Calculated properties

double perovskite Ba₂CoReO₆
functional: r2SCAN+U
volume: 13.3 Å³/atom

orthorhombic Tm₂MoSbO₈ in Cmmm
functional: r2SCAN+U
volume: 12.7 Å³/atom

orthorhombic Ta₄Mn₃Co in Pmmm
functional: r²SCAN
volume: 14.2 Å³/atom

monoclinic NiAgZn₄ in C2/m
functional: r²SCAN
volume: 13.7 Å³/atom

monoclinic Rb₅Hf₂F₁₃ in C2/m
functional: r²SCAN
volume: 18.8 Å³/atom

FeCuZn2 in P4/mmm
functional: r²SCAN
volume: 12.5 Å³/atom

FeNi6Ga in P4/mmm
functional: r²SCAN
volume: 11.0 Å³/atom

triclinic BaCu₂SiSe₃S in P1
functional: r2SCAN+rVV10
volume: 23.9 Å³/atom

monoclinic Na₂ZnGe₃ in Cm
functional: r²SCAN
volume: 20.0 Å³/atom

V2.25Cr0.75S4 in C2/m, random alloy
functional: r²SCAN
volume: 16.7 Å³/atom

hexagonal IrSn₈ in P6̄2m
functional: SG4
volume: 24.7 Å³/atom

monoclinic SrCa₂LaNiFeNb₂O₁₂ in Cc
functional: r²SCAN
volume: 12.2 Å³/atom

trigonal Hf₂C in P3̄1m
functional: GGA-PBEsol
volume: 15.8 Å³/atom

chalcopyrite CdSnP₂, +1% biaxial strain in the (100) plane
functional: HSE
volume: 25.7 Å³/atom

K2HoScS4 in P2/m
functional: r²SCAN
volume: 24.3 Å³/atom

HfTaSe4 in P2/m
functional: r2SCAN+D4
volume: 23.9 Å³/atom